Simulation summary

Within DFT (LDA), MnFe2In (P4/mmm) is found to have a net spin moment of 1.5 μ_B/atom.